Computed values

| Formula | Symmetry | Functional | Remark | Result |
|---|---|---|---|---|
| Sb4As2S3 | C2/m, #12 | SevenNet-l3i5 (machine-learned potential) | doubtful: it relaxed to a cell whose proportions differ from the given one's by over 8% | unit cell volume 509.6 Å³; number of atoms in the cell 18 |
| PbSnSSe | R3m | PET-MAD-S 1.6 (machine-learned potential) | - | unit cell volume (hexagonal axes) 325.3 Å³; number of formula units Z 3; volume per atom 27.11 Å³ |
| Ru7Co | Fm-3m, #225 | MACE-MPA-0 (machine-learned potential) | - | unit cell volume (Z = 4) 436.1 Å³; volume per atom 13.63 Å³ |
| Ba3Sc2O5S | P4/mmm, #123 | DFT (r2SCAN) | - | unit cell volume 196.5 Å³; number of atoms in the cell 11 |
| HfONH | Pnma, #62 | r2SCAN+D4 | - | unit cell volume 170.4 Å³; number of atoms in the cell 16 |
| Zr8Mo4O15(O2)(PO4)8 | P1, #1 | hybrid DFT (HSE06) | - | unit cell volume 1130 Å³; number of formula units Z 1; volume per atom 16.37 Å³ |
| LiFe6Ge5 | R-3m, #166 | DFT (r2SCAN) | - | unit cell volume (hexagonal axes, 72 atoms) 964.8 Å³ |
| CaBi2HfO6 | P-6m2, #187 | SevenNet-l3i5 (machine-learned potential) | - | unit cell volume (Z = 1) 160.5 Å³ |
| La9Co2In3 | P-3m1 | DFT (r2SCAN) | - | unit cell volume (Z = 1) 437.2 Å³ |
| MoReS4 | P-6m2, #187 | DFT (LDA) | - | unit cell volume (6 atoms) 99.40 Å³ |
| TaNbSe3 | P21/m, #11 | DFT (r2SCAN) | - | unit cell volume 205.8 Å³; number of atoms in the cell 10 |
| ScTaPb2Ge2 | C2, #5 | DFT-PBE | - | unit cell volume (12 atoms) 253.8 Å³ |